Calculated properties

Calculations on hexagonal Zr3Pd2NiAl3 (P-62m) with PBEsol yield a unit-cell volume of 150.9 Å³ and a number of atoms in the cell of 9. Calculations on NaAgPuI6 (P312) with r2SCAN+rVV10 yield a unit-cell volume (9 atoms) of 343.8 Å³ and a volume per atom of 38.20 Å³. With r2SCAN, we obtain for orthorhombic Rb2CdGeSe4 (Fddd) a unit-cell volume of 3248 Å³ and a number of formula units Z of 8. With r2SCAN+rVV10, we obtain for zinc-blende InAs (F-43m) a unit-cell volume (8 atoms) of 225.2 Å³ and a volume per atom of 28.15 Å³. Calculations on tetragonal ZrTiHf2N4 (I-4m2) with PET-MAD-S 1.6 (machine-learned potential) yield a unit-cell volume of 181.2 Å³, a number of formula units Z of 2 and a volume per atom of 11.33 Å³. Calculations on Ca6Al3Si8N18 (P1) with r2SCAN yield a unit-cell volume of 414.4 Å³ and a number of formula units Z of 1. Calculations on tetragonal YMoGa (P4/nmm) with r2SCAN+rVV10 yield a unit-cell volume of 120.2 Å³ and a number of atoms in the cell of 6. With r2SCAN+rVV10, we obtain for tetragonal Mg2HgZnTe4 (I-4) a unit-cell volume of 517.0 Å³, a number of atoms in the cell of 16 and a volume per atom of 32.31 Å³.